First-principles data

Within r2SCAN, Y-123 (Ba2Cu3O7Y) (remark: without LO-TO splitting) is found to have a highest Γ-point phonon frequency of 576 cm^-1.
intermetallic Ba3Pd4Zn2In2 in P-3m1 was studied in r2SCAN, where its ε″ (interband, 3 eV) equals 7.9 and its ε″ (interband, 5 eV) equals 2.5.
Within r²SCAN+rVV10, Ge2SbSn in C2/m is found to have a formation enthalpy of 0.03 eV/atom.
Within r2SCAN, intermetallic HgIn in R-3m (remark: metallic, and in good metals electrons carry most of the heat) is found to have a ratio of bulk to shear moduli (K/G) of 4.99, a longitudinal sound velocity v_L of 2.08 km/s, a shear wave velocity of 0.83 km/s, a v_m of 0.94 km/s, a Debye temperature of 94 K and a κ_min of 0.24 W/mK.
A (211) slab of bismuth tin selenide (BiSnSe2) in P4/mmm was studied in r²SCAN+rVV10 (remark: perhaps lowered by a distortion), where its surface energy equals 0.16 J m⁻².
cubic GaAs (110) covered by D019 Ti3Al (0001) was studied in r²SCAN+rVV10 with HSE06 band edges (remark: this method failed a lab check: a barrier's change between two metals on one substrate), where its n-type Schottky barrier height equals 0.449 eV and its p-type Schottky barrier height equals 0.856 eV.
Within HSE06, aluminum titanium telluride (AlTi4Te8) in F-43m is found to have a maximum absolute site-projected moment within Ti spheres of 0.75 μB.
Within r2SCAN, cesium silver iridium fluoride (Cs2AgIrF6) in Fm-3m is found to have an electron effective mass m_n* (density of states) of 1.7 m₀, an effective density of states in the conduction band at 300 K of 5.5e+19 per cm³, a CB1–CB2 separation of 1.34 eV, a hole effective mass m_p* of 35 m₀, a density of states effective mass of holes of 50 m₀ and a valence band effective density of states N_v at 300 K of 8.8e+21 per cm³.
Within PBEsol, intermetallic WRuAl in I4mm is found to have an electronic density of states near the Fermi level (within about 0.2 eV) of 0.466 states/eV per atom, an avg. Fermi velocity v_F of 4.707 10⁵ m/s, a Voigt–Reuss–Hill shear modulus of 130.4 GPa, a Hill Young's modulus E_H of 332.1 GPa, an elastic stiffness constant C11 of 421.2 GPa and an elastic stiffness constant C12 of 133.8 GPa.
S2TeY2 in Immm was studied in r2SCAN, where its electronic contribution to the dielectric constant from r2SCAN equals 6.34.
Within r2SCAN, C2SiW in R3m (+1.6% uniaxial strain along [1-100], other dimensions held) is found to have an electronic density of states near the Fermi level (within about 0.2 eV) of 0.388 states/eV per atom, an avg. Fermi velocity v_F of 3.484 10⁵ m/s, a strain energy per atom of 3.882 meV/atom and a σ_uniaxial (tensile > 0) of 6.798 GPa.
intermetallic BaCaHgBi2 in Cmc2_1 was studied in HSE06, where its computed minimum direct band gap equals 0.12 eV and its computed E_g^SOC equals 0.00 eV.